We ran r2SCAN on HgGa2S2Se2 (space group No. 5) (1 GPa) and found that its min. optical phonon freq. at Γ (imag. as negative) is 47.73 cm⁻¹, its one-third of the trace of the high-frequency dielectric tensor is 6.833 and its polarization-averaged long-wavelength refractive index is 2.614.

When Sr3Ca (space group Pm-3m) is calculated with r2SCAN, the saturation magnetic polarisation J_s is 0.042 T and the electron spin polarisation at ε_F is -13 %.

We ran r²SCAN+U on Pb2VO(SeO3)3 (space group No. 14) and found that its formation energy is -1.40 eV per atom.

We ran r²SCAN+U on NiSnF4 (space group No. 2) and found that its F_vib(50 K) is 44 meV per atom, its F_vib(100 K) is 41 meV per atom, its F_vib(200 K) is 27 meV per atom, its F_vib(298 K) is 3 meV per atom, its F_vib(600 K) is -110 meV per atom and its F_vib(1000 K) is -319 meV per atom.

We ran PBEsol on Ir substituting for Zr in BaZrO3 (space group I4/mcm) (1 in 6) (remark: doubtful: the moment doesn't fit the electron count, so bands are partly filled on this k-mesh) and found that its cell spin magnetic moment is 0.875 μ_B and its highest spin moment of any atom is 0.429 μ_B.

We ran r²SCAN+rVV10 on Fm-3m TbAs(100) on P63/mmc InSe(0001) (remark: this method failed a lab check: work of separation) and found that its W_sep is 0.356 J/m^2.

We ran DD-RSH-CAM on a H interstitial defect in ordered In0.5Ga0.5N (space group No. 26) and found that its donor level (+1/0) above E_v is 1.71 eV and its donor level (+1/0) below E_c is 0.01 eV.

When SrHfTeO6 (space group No. 149) is calculated with N12, the atomic volume is 14.5 Å³ per atom.

When ordered Ge0.7Si0.3 (space group No. 160) ((11-20) biaxial strain, ε = +1.6%) is calculated with GFN1-xTB (tight binding), the atomic volume is 24.1 Å³ per atom.

When Mg2Al3CrS8 (space group R-3m) (at 600 K) is calculated with r2SCAN, the κ_L along a is 5.5 W/(m·K), the lattice thermal conductivity κ_l in the b direction is 5.5 W/(m·K) and the κ_L along c is 6.5 W/(m·K).

When N at the O position in Ca6Mg2O (space group No. 225) (1 out of 4) is calculated with PBEsol, the mean density of states in a window of roughly ±0.4 eV centred on E_F is 0.840 states/eV per atom.

We ran MS-B86bl on Ca2YMg3 (space group P4/mmm) and found that its mean density of states in a window of roughly ±0.2 eV centred on E_F is 0.987 states/eV per atom.

When La3ZnSn2 (space group No. 123) is calculated with PBEsol, the min. optical phonon freq. at Γ (imag. as negative) is 51.01 cm⁻¹.

When CaHgBr2 (space group No. 166) is calculated with PBEsol, the formation energy is -1.55 eV per atom.

When LaS(100) [Fm-3m]/HfGeO4(001) [I4_1/a] is calculated with r²SCAN+rVV10 (remark: this method failed a lab check: work of separation), the W_sep is 1.88 J/m^2.

We ran r²SCAN shifted to the HSE06 gap on CuInAl4Se8 (space group C2) and found that its n (λ = 589 nm, E nearly ⊥ ab) is 2.57, its index of refraction along b at a wavelength of 589 nm is 2.57 and its n(589 nm) at 10° from the a axis is 2.59.

When TiPd3Be2 (space group No. 123) is calculated with r2SCAN, the atomic volume is 12.5 Å³ per atom.

When Pd6PtIn2 (space group No. 69) is calculated with r2SCAN, the DOS at E_F with SOC is 0.46 per eV per atom.

We ran r²SCAN+SOC on HfMnFe4 (space group No. 216) and found that its total spin magnetisation (μ₀M_spin) is 1.67 T.

We ran HSE06 on ZrI2 (space group P63/mmc) and found that its calculated minimum vertical gap between the valence and conduction bands is 1.62 eV. Measurements on ZrI2 (α (β-MoTe2 type), P21/m) find a band gap of 0.1 eV (approximate, electrical).

When Se on Cl's site in LiNb6Cl19 (space group Pmma) (site 4j at 0.15 0.5 0.93) is calculated with r²SCAN+rVV10 with HSE06 band edges, the unpaired-spin count for q = +1 is 0.00, the unpaired-spin count for q = 0 is 1 and the unpaired-spin count for q = -1 is 0.00.

We ran r2SCAN on Ca2PdPt3 (space group R-3m) and found that its bare conduction-electron plasma energy E_p is 4.65 eV, its lowest unscreened intraband plasma energy over electric-field directions is 4.19 eV, its lowest plasmon energy is 9.28 eV, its localised surface plasmon Q factor (−ε_1/ε_2) for 633 nm light is 0.52, its solar energy absorption of an opaque layer is 38 % and its luminous transmittance of a 10 nm thick film is 31 %.

We ran r2SCAN on LuAlO3 (space group No. 62) and found that its atomic volume is 9.9 Å³ per atom.

When SrTiV2O8 (space group C2/m) is calculated with r2SCAN, the E_above_hull is 5 meV per atom, the crystal binding energy relative to isolated atoms is 6.17 eV per atom and the D_calc is 3.52 g/cm³.